Compound	Space group	System	Theory	Bulk modulus K [GPa]
cubic LiIrGa2	Fm-3m, #225	pressure: 12 GPa	PET-OMAD-S (machine-learned potential)	185
tetragonal CaGd2TlN	P4/mmm, #123	-	DFT-r2SCAN	77
cubic V6SbTe	Pm-3, #200	-	DFT-r2SCAN	189
trigonal CrMnAs2	P-3m1, #164	-	DFT-r2SCAN	78
InBN2	P-4m2	-	DFT-PBEsol	220
tetragonal Ga2AlPSb2	I-4m2, #119	-	PET-OMat-S (machine-learned potential)	52
monoclinic KNaCu2O4	P2_1/m, #11	-	r2SCAN+rVV10	47
rhombohedral NaYS2	R-3m, #166	pressure: 0.5 GPa	DFT-PBEsol	51
hexagonal CaThAl4	P6/mmm, #191	-	DFT-r2SCAN	61
monoclinic RbNaCu2O4	P2_1/m, #11	-	r2SCAN+rVV10	41
orthorhombic TaMo2	Fmmm, #69	-	DFT-PBEsol	258
cubic TaNb3Ru4Sb4	P-43m, #215	-	PET-OMAD-S (machine-learned potential)	172